Crystal  Symmetry  System  Theory  Lattice thermal conductivity within one 100 nm grain (a) [W/(m K)]  Lattice thermal conductivity within one 100 nm grain (b) [W/(m K)]  Lattice thermal conductivity within one 100 nm grain (c) [W/(m K)]
Ga5P3Te3  Pmm2  at 300 K  r²SCAN+rVV10  8.0  2.9  3.2
Na<sub>4</sub>BiIn<sub>3</sub>S<sub>8</sub>  #166  at 300 K  r²SCAN  1.6  1.6  0.79
SrSnSiO<sub>5</sub>  #15  at 300 K  r²SCAN  2.4  2.3  2.0
CaAl<sub>2</sub>S<sub>4</sub>  #70  at 300 K  r²SCAN  2.6  1.9  1.1
Ba<sub>3</sub>In(BO<sub>3</sub>)<sub>3</sub>  #148  at 600 K  r²SCAN  1.2  1.2  1.4
RbTbCdTe<sub>3</sub>  #63  at 300 K  r²SCAN+rVV10  1.3  0.31  0.84
CaZnGeO<sub>4</sub>  #63  at 300 K  r²SCAN  5.6  5.0  13
Mg<sub>2</sub>SnO<sub>4</sub>  #55  at 300 K  r²SCAN  5.7  5.1  11
Ca<sub>5</sub>VO<sub>6</sub>  #12  at 600 K  r²SCAN+U  5.7  5.3  5.7
KZn₄SbO₇  P6₃mc, #186  at 600 kelvin  r²SCAN  2.1  2.1  1.8
Rb<sub>3</sub>BP<sub>2</sub>  #15  at 300 K  r²SCAN+rVV10  0.68  0.46  0.66
SrPtWO<sub>6</sub>  #149  at 600 K  r²SCAN  2.4  2.4  1.3
SrSnTeO<sub>6</sub>  #149  at 600 K  r²SCAN  3.8  3.8  1.8
La<sub>2</sub>O<sub>2</sub>(O<sub>2</sub>)  #71  at 300 K  r²SCAN  8.3  7.2  3.2
Ga2Te5  Cmc21  at 600 K  r²SCAN+rVV10  2.3  0.54  0.27
MnGeO<sub>3</sub> ilmenite  -  at 600 K  r²SCAN+U  4.3  4.3  3.0
Sr<sub>2</sub>TcO<sub>4</sub>  #139  at 600 K  r²SCAN  2.7  2.7  2.2
BiAlS<sub>3</sub>  #14  at 300 K  r²SCAN+rVV10  1.2  1.7  0.85
CsCuS<sub>4</sub>  #19  at 300 K  r²SCAN+rVV10  1.2  0.45  0.41
Sr<sub>2</sub>BiAlS<sub>5</sub>  #36  at 600 K  r²SCAN  1.3  0.48  0.50
AlSiS  #166  at 600 K  r²SCAN+rVV10  12  12  0.88
CrPS<sub>4</sub>  #12  at 600 K  r²SCAN+rVV10  5.7  3.7  0.62
2H-CuGaO2  P63/mmc  at 300 K  r²SCAN  12  12  20
Ba4Mn3O7(BO3)  Amm2  at 300 K  r²SCAN+U  2.4  1.0  1.4